Calculated properties

Compound, Symmetry, Theory, Result
tetragonal SrCa2NP, P4/mmm, SevenNet-l3i5 (machine-learned potential), conventional cell volume 114.4 Å³; number of atoms in the cell 5
MgCd2TeO6, Fm-3m, PBE, unit cell volume 487.3 Å³; number of formula units Z 4